Calculated properties

GGA-PBEsol predicts that RhW in Pmma has a unit cell volume (Z = 2) of 57.84 Å³.
BEEF-vdW gives ScAu2 in I4/mmm a unit-cell volume of 115.0 Å³ and a number of formula units Z of 2.
r²SCAN gives Ga5NiSr2Si in Pmmm a volume of the conventional unit cell (Z = 4) of 720.4 Å³.
r2SCAN+rVV10 gives Au2SrCsSb2 in P-3m1 a unit-cell volume of 193.6 Å³ and a number of formula units Z of 1.